a EuSi₂/Ge(100) stack was studied in r²SCAN with HSE06 band edges, where its n-type barrier height equals 0.444 eV and its p-type barrier height equals 0.209 eV.
Within r²SCAN+rVV10 with HSE06 band edges, the Co(0001)/YVO₄(110) interface is found to have an n-type barrier height of 0.49 eV.
a ZrNi₂Si₂/CdS(0001̄) stack was studied in r²SCAN with HSE06 band edges (remark: this method failed its lab check), where its n-type barrier height equals 0.34 eV and its p-type barrier height equals 1.82 eV.
a ZrNi/Si(111) stack was studied in r²SCAN with HSE06 band edges (remark: this method failed its lab check), where its n-type barrier height equals 0.30 eV and its p-type barrier height equals 0.82 eV.
Within r²SCAN+rVV10 with HSE06 band edges, Pm-3m HfRu(110) on P42/mnm MgF2(110) (remark: this method failed a lab check: a barrier's change between two metals on one substrate) is found to have an n-type barrier height of 2.94 eV and a p-type barrier height of 6.69 eV.
Within r²SCAN+rVV10 with HSE06 band edges, the NbRh₃(110) [Pm3̄m]/GaSb(110) [F4̄3m] interface, fit 2 (remark: this method failed a lab check: a barrier's change between two metals on one substrate) is found to have an n-type barrier height of 0.413 eV and a p-type barrier height of 0.201 eV.
Within r²SCAN with HSE06 band edges, an IrSi/Ge(110) stack is found to have an n-type barrier height of 0.619 eV and a p-type barrier height of 0.0337 eV.
a Ti₃Rh₅/GaN(0001) stack was studied in r²SCAN with HSE06 band edges (remark: this method failed its lab check), where its n-type barrier height equals -0.07 eV and its p-type barrier height equals 3.23 eV.